DFT results

At the r2SCAN with HSE06 band edges level, a germanium atom occupying an arsenic lattice site (Ge_As) in cubic BAs (growth conditions giving the lowest defect formation energy) shows a formation energy with Fermi level in mid gap of 0.88 eV.
According to r2SCAN, YZrGa6 (P4/mmm) has a bulk modulus of 87 GPa.
According to r2SCAN+rVV10, the cubic LaRh2(110)/orthorhombic GeSe(001) interface (remark: this method failed a lab check: work of separation) has a work of separation of 2.50 J/m².
According to r2SCAN, MoNi2Ir (I-4m2) has a unscreened plasma energy of free electrons of 4.80 eV, a least unscreened plasma energy over polarisations of 4.53 eV, a sunlight absorbed by an opaque piece of 36 %, a daylight through a 10 nm film of 9 %, a width of hyperbolic range of 0.00 eV and a mean interband ε2 from 800 to 2500 nm of 46.
At the HSE06+SOC level, holes in defect chalcopyrite ZnGa2S4 shows a highest power factor over relaxation time (300 K) of 22 ×10¹⁰ W/(m K² s), a highest power factor over relaxation time (600 K) of 58 ×10¹⁰ W/(m K² s) and a highest power factor over relaxation time (900 K) of 83 ×10¹⁰ W/(m K² s).
According to r2SCAN, Zr3GeC (Cmcm) has an electrons per atom (filled shells, Zr 4d) of 3.0, a band centre from the Fermi level (filled shells, Zr 4d) of -2.05 eV, an electrons per atom (filled shells, Ge 4s) of 1.4, a band centre from the Fermi level (filled shells, Ge 4s) of -8.75 eV, an electrons per atom (filled shells, Ge 4p) of 3.1 and a band centre from the Fermi level (filled shells, Ge 4p) of -2.58 eV.
According to r2SCAN, the (111) surface of cubic CsLiMoO4 (remark: may be polar) has a surface energy of 0.41 J/m2.
At the r2SCAN level, the (100) surface of TiSn7O16 (Immm) (terminated by 4 O over TiSn7O8, from the bulk band edges) shows a surface electron affinity of 5.83 eV.
According to rSCAN, RbPbAs (P63mc) has an electron effective mass of 0.33 m_e.
At the r2SCAN+rVV10 level, Sr9Sb2Te6 (P-4m2) shows a bulk modulus of 35 GPa.
At the PBE0 level, a vacancy of Si next to interstitial H in ZrSiO4 (I41/amd) (remark: the host may rearrange around v_Si–H_i(0); the host may rearrange around v_Si(-1); v_Si can rearrange into a lower defect) shows a binding energy (positive if they attract) (v_Si(-1) + H_i(+1) → v_Si–H_i(0)) of 2.46 eV.
At the HSE06 level, RbK2ZnF6 (P21/c) shows a theoretical least direct gap of 1.17 eV.
According to HSE06, La6BiSbO6 (Cm) has a theoretical smallest direct gap of 1.320 eV.
At the r2SCAN level, Y2MgSn2 (P4/mbm) shows an absorption of a small sphere in water (400 to 700 nm) of 13 μm²/μm³ and an absorption of a small sphere in water (700 to 1350 nm) of 5.0 μm²/μm³.
According to r2SCAN, LaAu2Ga2 (I4/mmm) has an elastic constant (C11) of 155 GPa, an elastic constant (C12) of 55.1 GPa, an elastic constant (C13) of 90.3 GPa, an elastic constant (C33) of 119 GPa, an elastic constant (C44) of 40.4 GPa and an elastic constant (C66) of 17.4 GPa.
At the r2SCAN level, the (100) surface of BeH2 (I-42d) shows a surface energy of 0.40 J/m2.
According to r2SCAN, CaBiSe2Br (C2/m) has a shear modulus of 14 GPa and a Young's modulus of 37 GPa.
According to HSE06, Cl on O's site in K2Cd(SeO3)2 (R-3m) has a transition level above valence band (+1/0) of 2.49 eV, a transition level below conduction band (+1/0) of 2.98 eV, a transition level above valence band (0/-1) of 3.50 eV and a transition level below conduction band (0/-1) of 1.97 eV.
At the r2SCAN+SOC level, holes in marcasite-type RuAs2 (remark: The undoped crystal's own electrons and holes change the coefficient by 10 μV/K or more up to 10¹⁸ per cm³ at 600 K and up to 10²⁰ at 900 K, and the second set's often at heavier doping and lower temperature too. Those values hang on the gap, and on giving electrons and holes the same relaxation time. r2SCAN usually makes a gap too narrow. HSE06 gives these bands a gap of 0.97 eV) shows a Seebeck coefficient at 300 K (doping 1e+18 per cm³) of 552 μV/K, a Seebeck coefficient at 300 K (doping 1e+19 per cm³) of 359 μV/K, a Seebeck coefficient at 300 K (doping 1e+20 per cm³) of 199 μV/K and a Seebeck coefficient at 300 K (doping 1e+21 per cm³) of 101 μV/K.
At the r2SCAN level, ScRuIrAl (F-43m) shows a plasma frequency of 5.47 eV, a rms Fermi velocity of 5.23 ×10⁵ m/s and a resistivity times mean free path of 9.18 ×10⁻¹⁶ Ω m².
At the r2SCAN level, the (111) surface of Hf3CoAl2C (Fd-3m) shows an adsorption energy of H by r2SCAN of -1.41 eV.
According to r2SCAN+rVV10 with HSE06 band edges, a magnesium atom occupying an aluminum lattice site (Mg_Al) in ZnAlSbTe (R3m) (growth conditions giving the lowest defect formation energy) has a formation energy with Fermi level at valence band top (charge 0) of 1.40 eV and a formation energy with Fermi level at valence band top (charge -1) of 1.46 eV.
According to r2SCAN+rVV10, CsGaUS4 (P21/m) has an energy above hull of 41 meV/atom, a cohesive energy of 4.62 eV/atom, a density of 5.02 g/cm³ and a formation energy with spin-orbit coupling of -1.452 eV/atom.
At the r2SCAN+SOC level, TiC2N6H12F6 (C2/m) shows a valence spin splitting of 0.00 meV, a valence spin splitting coefficient α of 0.00 eV Å, a conduction spin splitting of 0.00 meV and a conduction spin splitting coefficient α of 0.00 eV Å.
At the r2SCAN+rVV10 level, AuIr2Te4 (Fd-3m) shows a formation energy of -0.26 eV/atom.
According to r2SCAN+rVV10, SrLaCuTe2S (Cmcm) has a quadrupole coupling size (La) of 24.9 MHz, a highest NQR line (La) of 5.31 MHz, a field gradient Vzz (Cu) of 0.79 ×10²¹ V/m², a field gradient's asymmetry (Cu) of 0.67, a quadrupole coupling size (Cu) of 4.19 MHz and a highest NQR line (Cu) of 2.25 MHz.
At the HSE06 level, the iron interstitial (Fe_i) in C (Fd-3m) (remark: further charges may be stable) shows an emission width at 300 K (hole capture at charge -1) of 0.25 eV.
At the PBEsol level, CaGeIn4O8 (R3m) shows an elastic constant C33 of 143.8 GPa, an elastic constant C44 of 26.51 GPa, a Poisson's ratio (Hill average) of 0.349, a longitudinal speed of sound in a polycrystal of 5.156 km/s, a transverse speed of sound in a polycrystal of 2.481 km/s and an elastic Debye temperature of 346.3 K.
At the r2SCAN level, CrMn2Pd (P4/mmm) shows a volume of 14.5 Å³/atom.
At the r2SCAN+rVV10 level, C12H9CdCl2N3 (P-1) shows an electrons per atom (filled shells, Cd 4d) of 10, a band centre from the valence band top (filled shells, Cd 4d) of -6.93 eV, an electrons per atom (filled shells, C 2p) of 2.8, a band centre from the valence band top (filled shells, C 2p) of -5.05 eV, an electrons per atom (filled shells, N 2p) of 3.7 and a band centre from the valence band top (filled shells, N 2p) of -5.09 eV.
According to r2SCAN with HSE06 band edges, C on O's site in BiB3O6 (Pca21) (site 4a at 0.21 0.31 0.54, in the growth that favours it most) has a formation energy with Fermi level at valence band top (charge +4) of -4.90 eV, a formation energy with Fermi level at valence band top (charge +3) of -2.31 eV, a formation energy with Fermi level at valence band top (charge +1) of 1.99 eV, a formation energy with Fermi level at valence band top (charge 0) of 4.55 eV, a formation energy with Fermi level at valence band top (charge -1) of 7.81 eV and a formation energy with Fermi level at valence band top (charge -2) of 10.86 eV.
According to r2SCAN+rVV10, C2H20CuLi2N6O22P6 (P-1) has a bulk over shear modulus of 2.95, a longitudinal sound speed of 4.78 km/s, a transverse sound speed of 2.31 km/s, a mean sound speed of 2.59 km/s, a Debye temperature of 362 K and a minimum lattice thermal conductivity of 1.1 W/(m K).